Calculated properties

1. tetragonal AlZnAg6 (P4/mmm, #123): PET-OMAD-S (machine-learned potential) unit cell volume 128.4 Å³, number of formula units Z 1